First-principles data

Task: estimate the HSE06 hybrid DFT result for BaYCuS3 in Cmcm.
Answer: unit cell volume 555.8 Å³, number of atoms in the cell 24 and volume per atom 23.16 Å³

Q: What does DFT (PBEsol) give for Cr₄ZnC₂P in P-6m2?
A: The conventional cell volume is 83.43 Å³ and the number of atoms in the cell is 8.

Q: What does DFT (PBEsol) give for MoCoSi₄ in R-3m?
A: The cell volume (hexagonal axes) is 251.5 Å³ and the number of formula units Z is 3.

Task: estimate the optB88-vdW result for Sc4BS3 in Cmmm.
Answer: cell volume V (Z = 2) 274.0 Å³

Task: estimate the PET-MAD-S 1.6 (machine-learned potential) result for SnHgTeSe in Cm.
Answer: unit cell volume 529.9 Å³ and number of formula units Z 4

Q: What does r2SCAN meta-GGA give for K₂Li₂SiSe₄ in C222?
A: The cell volume is 453.6 Å³ and the number of atoms in the cell is 18.

Task: estimate the BEEF-vdW result for InO in I4/mmm.
Answer: unit cell volume (Z = 4) 154.0 Å³

Q: What does r²SCAN+rVV10 give for SnFBr in P2₁/m?
A: The conventional cell volume is 151.6 Å³ and the number of formula units Z is 2.

Q: What does HSE06 hybrid DFT give for CeRu₄P₁₂ in Im-3?
A: The conventional cell volume (34 atoms) is 515.8 Å³.

Task: estimate the r2SCAN meta-GGA result for CrSnO₄ in Cmmm.
Answer: unit cell volume 130.0 Å³ and number of formula units Z 2

Q: What does r2SCAN meta-GGA give for LiNi₁₂B₆ in R-3m?
A: The unit cell volume (hexagonal axes) is 555.2 Å³, the number of atoms in the cell is 57 and the volume per atom is 9.740 Å³.

Task: estimate the r²SCAN+rVV10 result for Cs₂LiVS₄ in Fddd.
Answer: unit cell volume (Z = 8) 1920 Å³

Q: What does PET-MAD-S 1.6 (machine-learned potential) give for CuAgGe₂P₂S₂ in Pm?
A: The conventional cell volume (Z = 1) is 162.0 Å³ and the volume per atom is 20.25 Å³.

Q: What does PET-OMat-S (machine-learned potential) give for NaAsSe₃ in C2/m (remark: doubtful: it relaxed to a cell whose proportions differ from the given one's by over 8%)?
A: The conventional cell volume is 585.0 Å³ and the number of formula units Z is 4.

Q: What does r2SCAN meta-GGA give for K2NaAlO3 in C2/m?
A: The unit-cell volume is 433.4 Å³ and the number of atoms in the cell is 28.

Task: estimate the MACE-MPA-0 (machine-learned potential) result for PtCu₃Al₄ in P4/mmm.
Answer: cell volume (8 atoms) 109.0 Å³

Q: What does r²SCAN+rVV10 give for Ba₂SrSnN in R-3m?
A: The cell volume V (hexagonal axes, Z = 9) is 1423 Å³.

Task: estimate the r²SCAN+rVV10 result for GaS2 in Cc.
Answer: unit cell volume (Z = 8) 569.0 Å³

Task: estimate the r2SCAN meta-GGA result for AgGaO₂ in R3m.
Answer: unit-cell volume (hexagonal axes, Z = 3) 139.2 Å³

Q: What does r²SCAN+rVV10 give for MgBe2Se3 in Cc?
A: The unit cell volume (24 atoms) is 474.0 Å³.

Q: What does r²SCAN+rVV10 give for Zn3In2Te6 in R3?
A: The volume of the unit cell (hexagonal axes) is 1040 Å³, the number of formula units Z is 3 and the volume per atom is 31.52 Å³.

Q: What does r2SCAN meta-GGA give for KLiYF5 in P21/c?
A: The unit-cell volume is 433.3 Å³ and the number of atoms in the cell is 32.

Task: estimate the SCAN result for Cr₂Ru in Fd-3m.
Answer: cell volume (24 atoms) 284.6 Å³

Q: What does MS2 give for B2 YZn in Pm-3m?
A: The unit-cell volume (2 atoms) is 44.57 Å³ and the volume per atom is 22.28 Å³.